{"formula": "A15 Mo3Pt", "xc": "GGA-PBEsol", "density of states within about 0.4 eV of the Fermi energy [states/eV per atom]": 0.957}
{"formula": "ScCo2", "sg": "Fd-3m", "case": "neutral Sc vacancy, 24-atom cell", "xc": "r²SCAN", "density of states within about 0.4 eV of the Fermi energy [states/eV per atom]": 0.843, "spin polarisation of the electronic states near the Fermi level [%]": -55.68, "net μ_spin per cell [μB]": 19.19, "max. atomic spin moment ms [μB]": 1.790}
{"formula": "Fe2Co4ZnSi", "sg": "P4/mmm", "case": "superlattice with a 1 + 1 repeat", "xc": "GGA-PBEsol", "density of states within about 0.4 eV of the Fermi energy [states/eV per atom]": 0.547, "spin polarisation of the electronic states near the Fermi level [%]": -19.53, "max. atomic spin moment ms [μB]": 2.742, "E_MAE (easy axis > 0) [meV atom⁻¹]": -0.002, "volumetric magnetocrystalline anisotropy Kmc (positive for easy axis, negative for easy plane) [MJ/m³]": -0.023, "μ_orb of the most magnetic element [μB]": 0.049}
{"formula": "MoReS4", "sg": "P-3m1", "xc": "r²SCAN", "density of states within about 0.4 eV of the Fermi energy [states/eV per atom]": 0.524}
{"formula": "TaNbSi2P2", "sg": "Pm", "case": "on the lattice of TaNbAs2P2", "xc": "HISS", "remark": "doubtful: a control may not isolate what it is meant to, or may not be quite as described", "density of states within about 0.4 eV of the Fermi energy [states/eV per atom]": 0.335}
{"formula": "Mo3Co2N", "sg": "P4132", "xc": "GGA-PBEsol", "density of states within about 0.4 eV of the Fermi energy [states/eV per atom]": 0.967, "spin polarisation of the electronic states near the Fermi level [%]": -30.43, "max. atomic spin moment ms [μB]": 0.929}
{"formula": "PtAgCu3", "sg": "Cm", "xc": "GGA-PBEsol", "density of states within about 0.4 eV of the Fermi energy [states/eV per atom]": 0.345}
{"formula": "CoNiGa2", "sg": "P4/mmm", "case": "P4/mmm order with 11% unlike pairs", "xc": "HSE", "density of states within about 0.4 eV of the Fermi energy [states/eV per atom]": 0.306, "spin polarisation of the electronic states near the Fermi level [%]": -15.75, "max. atomic spin moment ms [μB]": 1.279}
{"formula": "W2TiMoSe8", "sg": "Pmm2", "xc": "DFT-LDA", "density of states within about 0.4 eV of the Fermi energy [states/eV per atom]": 0.361}
{"formula": "Fe9Zn2Cd", "sg": "Cmmm", "xc": "TM", "remark": "doubtful", "density of states within about 0.4 eV of the Fermi energy [states/eV per atom]": 0.818, "spin polarisation of the electronic states near the Fermi level [%]": 6.95, "max. atomic spin moment ms [μB]": 2.014}
{"formula": "Ba5Ga6", "sg": "P-6m2", "case": "in the unit cell of Ba5Al6", "xc": "rev-vdW-DF2", "density of states within about 0.4 eV of the Fermi energy [states/eV per atom]": 0.615}
{"formula": "Rh6BSn4", "sg": "P63/mmc", "case": "neutral Rh vacancy, 44-atom cell", "xc": "vdW-DF-cx", "density of states within about 0.4 eV of the Fermi energy [states/eV per atom]": 0.316}
{"formula": "Pd5Al2", "sg": "P-1", "case": "neutral Pd vacancy defect (VPd) (13-fold site), 28-atom host supercell", "xc": "r²SCAN", "density of states within about 0.4 eV of the Fermi energy [states/eV per atom]": 0.372}
{"formula": "Mg4ZnSiAl4", "sg": "Pmmm", "case": "superlattice with a 1 + 1 repeat", "xc": "HSE", "remark": "doubtful", "density of states within about 0.4 eV of the Fermi energy [states/eV per atom]": 0.314}
{"formula": "Sr3Pd2Al9", "sg": "Immm", "case": "Sn substituting for Al (SnAl) (4-fold site), x_Sn = 3.7%", "xc": "HSE", "remark": "doubtful: the cells may differ in a second way, such as a distortion that only some of them made, so their differences needn't come from the stated change", "density of states within about 0.4 eV of the Fermi energy [states/eV per atom]": 0.304}
{"formula": "ScFe2Al4", "sg": "I4/mmm", "xc": "GGA-PBEsol", "density of states within about 0.4 eV of the Fermi energy [states/eV per atom]": 0.616, "spin polarisation of the electronic states near the Fermi level [%]": -5.00, "max. atomic spin moment ms [μB]": 1.577}
{"formula": "A15 Mo3Sn", "sg": "Pm-3n", "xc": "HSEsol", "density of states within about 0.4 eV of the Fermi energy [states/eV per atom]": 0.463}
{"formula": "CaLaGdCu6", "sg": "P-6m2", "xc": "GGA-PBEsol", "density of states within about 0.4 eV of the Fermi energy [states/eV per atom]": 0.725, "spin polarisation of the electronic states near the Fermi level [%]": -15.39, "max. atomic spin moment ms [μB]": 7.046}
{"formula": "Li2HgHF6", "sg": "C2/m", "case": "neutral F vacancy defect (VF) (next to 1 Hg and 2 Li), 30-atom host supercell", "xc": "vdW-DF2", "density of states within about 0.4 eV of the Fermi energy [states/eV per atom]": 0.189}
{"formula": "FeCo2Ge2", "sg": "Pmma", "case": "Sb substituting for Ge (9-fold site), 12.5% Sb", "xc": "r²SCAN+rVV10", "density of states within about 0.4 eV of the Fermi energy [states/eV per atom]": 0.606, "spin polarisation of the electronic states near the Fermi level [%]": -32.27, "net μ_spin per cell [μB]": 14.97, "max. atomic spin moment ms [μB]": 2.783}
{"formula": "TaNbNi2Si2", "sg": "Pmn2_1", "case": "at 16 GPa", "xc": "GGA-PBEsol", "density of states within about 0.4 eV of the Fermi energy [states/eV per atom]": 0.551}
{"formula": "Ru2CuAl6", "sg": "C2/c", "case": "-1.5% uniaxial deformation along [010], cell otherwise fixed", "xc": "r²SCAN", "density of states within about 0.4 eV of the Fermi energy [states/eV per atom]": 0.443, "ΔE vs. the undeformed cell [meV atom⁻¹]": 1.862, "tension-positive uniaxial stress [GPa]": -2.344}
{"formula": "NiSnSb", "sg": "R-3m", "case": "Pb substituting for Sb (PbSb), 1-in-8 replacement", "xc": "DFT-LDA", "density of states within about 0.4 eV of the Fermi energy [states/eV per atom]": 0.523}
{"formula": "Nb4ZnC2P", "sg": "P-6m2", "case": "Au substituting for Zn (AuZn), 1-in-4 replacement", "xc": "HSE", "density of states within about 0.4 eV of the Fermi energy [states/eV per atom]": 0.242}